| formula | space group | functional | result | expt. |
|---|---|---|---|---|
| orthorhombic magnesium orthosilicate | No. 36 | r2SCAN meta-GGA | energy above the hull (EAH) 208 meV per atom; E_coh 5.65 eV atom⁻¹; mass per unit volume 3.85 g/cm^3 | Mg2SiO4 (olivine, Pnma): density 3.22 g/cm³ |
| trigonal AcMnKCl6 | No. 163 | r²SCAN+U+rVV10 | energy above the hull (EAH) 103 meV per atom; mass per unit volume 3.19 g/cm^3; formation energy per atom including spin-orbit coupling -2.241 eV atom⁻¹ | - |